Simulation summary

When the (01-2) facet of Bi₃NbO₇ [#2] is calculated with r2SCAN+rVV10 (remark: perhaps lowered by a distortion), the surface formation energy is 0.65 J m⁻².
We ran DFT-r2SCAN on the (110) facet of Na₂ZnSnO₄ [#121] and found that its surface formation energy is 0.78 J m⁻².